DFT results

We ran DFT (r2SCAN) on the 237Np Mössbauer spectrum of Tl2NpO2F4 [C2/m] and found that its Np isomer shift δ (vs. NpAl2) is -53 mm/s.

When the Mössbauer hyperfine parameters of 237Np in Sr2NpMoO6 [P21/c] is calculated with DFT (r2SCAN), the Np isomer shift δ (vs. NpAl2) is -32 mm/s.